Computed values

SrGeO3 (P-1, #2), lithium incorporated on the strontium sublattice (LiSr), Wyckoff site 2i, x = 0.42, y = 0.84, z = 0.99 by DD-RSH-CAM (remark: further charges may be stable) => (0/-1) acceptor level above the valence band 2.62 eV, (0/-1) acceptor level below the conduction band 4.82 eV
InBiO3 (Pna21, #33), oxygen self-interstitial (O_i) by r2SCAN with HSE06 band edges => (0/-2) transition level above the valence band 1.43 eV, (0/-2) transition level below the conduction band 2.74 eV
β-Ga2O3, zinc incorporated on the gallium sublattice next to lithium incorporated on the gallium sublattice (ZnGa–LiGa) by HSE => (0/-1) acceptor level above the valence band 1.62 eV, (0/-1) acceptor level below the conduction band 2.56 eV, (-1/-2) double acceptor level above the valence band 1.84 eV, (-1/-2) double acceptor level below the conduction band 2.35 eV, (-2/-3) triple acceptor level above the valence band 2.29 eV, (-2/-3) triple acceptor level below the conduction band 1.89 eV
CdAl4Sb4S (R3m), Al on Cd's site by HSE => (+1/0) donor level above the valence band 1.32 eV, (+1/0) donor level below the conduction band 0.02 eV
monoclinic HfO2 (P21/c), C on O's site next to C on O's site by HSE (remark: a level of C_O–C_O may be missing) => (-1/-2) double acceptor level above the valence band 4.26 eV, (-1/-2) double acceptor level below the conduction band 1.42 eV, (-2/-4) transition level above the valence band 4.77 eV, (-2/-4) transition level below the conduction band 0.92 eV
Ba(PF6)F (P-1), Na on Ba's site by HSE (remark: further charges may be stable) => (0/-1) acceptor level above the valence band 1.46 eV, (0/-1) acceptor level below the conduction band 7.22 eV
GaCdPS (R3m, #160), hydrogen interstitial defect (H_i) by HSE => (+1/-1) transition level above the valence band 1.76 eV, (+1/-1) transition level below the conduction band 0.37 eV
ScAlN2 (Pmc21), N on Al's site by HSE => (+2/0) transition level above the valence band 1.47 eV, (+2/0) transition level below the conduction band 2.76 eV, (0/-1) acceptor level above the valence band 2.55 eV, (0/-1) acceptor level below the conduction band 1.67 eV, (-3/-4) transition level above the valence band 3.11 eV, (-3/-4) transition level below the conduction band 1.12 eV
Ag2SiSe3 (P21/c, #14), silver self-interstitial (Ag_i) by r2SCAN with HSE06 band edges => (+1/0) donor level above the valence band 1.66 eV, (+1/0) donor level below the conduction band 0.02 eV
wolframite-type NbScO4, scandium vacancy (VSc) by r2SCAN with HSE06 band edges (remark: further charges may be stable) => (+2/+1) double donor level above the valence band 1.57 eV, (+2/+1) double donor level below the conduction band 3.56 eV, (+1/-3) transition level above the valence band 1.60 eV, (+1/-3) transition level below the conduction band 3.53 eV
Cs2Sn(NH2)6 (P-3), Cs vacancy by r2SCAN+rVV10 with HSE06 band edges (remark: further charges may be stable) => (0/-1) acceptor level above the valence band 1.61 eV, (0/-1) acceptor level below the conduction band 2.64 eV
Be3ZnSe4 (P-43m, #215), aluminum incorporated on the beryllium sublattice (AlBe) by DD-RSH-CAM => (+1/0) donor level above the valence band 3.64 eV, (+1/0) donor level below the conduction band 0.36 eV, (0/-1) acceptor level above the valence band 3.67 eV, (0/-1) acceptor level below the conduction band 0.33 eV